crystal; symmetry; functional; result
PbTiAs2O8; C2/m; DFT (PBEsol); "unit cell volume 336.5 Å³; number of formula units Z 2"
KLaHfTiO6; F-43m; DFT (PBEsol); "unit cell volume (Z = 4) 505.7 Å³; volume per atom 12.64 Å³"
Cd5ZnS3Se3; P3m1; r²SCAN+D3(BJ); unit cell volume (12 atoms) 308.6 Å³
ZrTaN2; P-6m2; DFT (PBE); "unit cell volume 45.39 Å³; number of formula units Z 1"
SrScIrO6; P312; r2SCAN meta-GGA; "unit cell volume 128.5 Å³; number of formula units Z 1"
Sm5NiBi3; P6_3/mcm; DFT (PBEsol); unit cell volume (18 atoms) 484.0 Å³
ScPS4; P-1; r²SCAN+rVV10; unit cell volume (Z = 2) 276.2 Å³
Cs2MnCrS4; C2; r2SCAN meta-GGA; unit cell volume (Z = 2) 496.8 Å³
α-lead tetrafluorostannate; -; DFT (PBEsol); "unit cell volume 192.7 Å³; number of formula units Z 2; volume per atom 16.06 Å³"
barium metaniobate (BaNb2O6); Amm2; r2SCAN meta-GGA; unit cell volume (Z = 2) 258.7 Å³
Rh3PbBiS2; R-3m; r2SCAN meta-GGA; "unit cell volume (hexagonal axes) 400.1 Å³; number of atoms in the cell 21"
β-iron monoboride; -; SevenNet-l3i5 (machine-learned potential); "unit cell volume 63.96 Å³; number of atoms in the cell 8; volume per atom 7.995 Å³"
Ta2WCo3Ga2As; C222; r2SCAN meta-GGA; unit cell volume (Z = 4) 538.2 Å³
TbAgTe2; P-42_1m; HSE06 hybrid DFT; "unit cell volume 241.9 Å³; number of atoms in the cell 8"
Sc3RuGa2Al2Zn; Amm2; vdW-DF; unit cell volume (18 atoms) 333.6 Å³
ordered Sn0.5Ge0.5PtO4; Immm; r2SCAN meta-GGA; "unit cell volume (24 atoms) 259.5 Å³; volume per atom 10.81 Å³"
Li4OBrCl; Cmcm; PBEsol+D3; "unit cell volume 381.3 Å³; number of formula units Z 4"
germanium arsenide (GeAs); R3m; optB86b-vdW; unit cell volume (hexagonal axes, Z = 6) 289.9 Å³
lithium stannate (Li2SnO3); Cmc2_1; r2SCAN meta-GGA; "unit cell volume 284.9 Å³; number of formula units Z 4; volume per atom 11.87 Å³"
ordered In0.8Al0.2As; R3m; DFT (PBEsol); "unit cell volume (hexagonal axes) 833.5 Å³; number of atoms in the cell 30"
InGaAl2Sb4; I-42m; SevenNet-0 (machine-learned potential); unit cell volume (16 atoms) 507.5 Å³
LiCo6P4; P-6m2; r2SCAN meta-GGA; "unit cell volume 120.1 Å³; number of formula units Z 1"
La2Pd4Sn3Bi; P-4m2; r2SCAN meta-GGA; "unit cell volume (Z = 1) 233.7 Å³; volume per atom 23.37 Å³"
BiAlPAs; Pmm2; r2SCAN meta-GGA; "unit cell volume 216.8 Å³; number of atoms in the cell 8"
Cs3Ga6IrS12; R3; r2SCAN meta-GGA; unit cell volume (hexagonal axes, Z = 3) 2241 Å³
Li3YAu12; Im-3m; r2SCAN meta-GGA; "unit cell volume 553.0 Å³; number of formula units Z 2"
C14H15FO3S; P-1; r²SCAN+rVV10; "unit cell volume 653.5 Å³; number of atoms in the cell 68"
K2Hg2CdSe4; C2/m; r²SCAN+rVV10; "unit cell volume 499.7 Å³; number of atoms in the cell 18; volume per atom 27.76 Å³"
rock-salt ZrN; Fm-3m; DFT (PBE); "unit cell volume 97.06 Å³; number of formula units Z 4"
KBa7Fe2Ti3Nb3O24; P3m1; r²SCAN+U; "unit cell volume (40 atoms) 538.4 Å³; volume per atom 13.46 Å³"
YAuZnAl2; I4mm; PET-MAD-S 1.6 (machine-learned potential); "unit cell volume 189.9 Å³; number of formula units Z 2"
In3Al2P3As2; Imm2; N12; "unit cell volume 475.9 Å³; number of formula units Z 2; volume per atom 23.79 Å³"